{"formula": "TiRuAl", "sg": "I4mm", "xc": "DFT (r2SCAN)", "Drude ħω_p (ab-plane component) [eV]": 2.367, "Drude ħω_p (c-axis component) [eV]": 2.213, "ρ0λ averaged over transport directions [10⁻¹⁶ Ω m²]": 33.20, "basal-plane ρλ [10⁻¹⁶ Ω m²]": 30.91, "out-of-plane (c-axis) ρλ product [10⁻¹⁶ Ω m²]": 39.00, "ν_VRH": 0.273}